Calculated properties

iron aluminate (space group #141) by HSE06, on the structure from r²SCAN+U => electronic contribution to the relative permittivity at the HSE06 level 3.33